CaCu3Rh4O12 in Im-3
functional: r²SCAN
unit cell volume: 403.2 Å³
number of formula units Z: 2

Lu in P63/mmc
functional: AM05
unit cell volume (2 atoms): 55.54 Å³
volume per atom: 27.77 Å³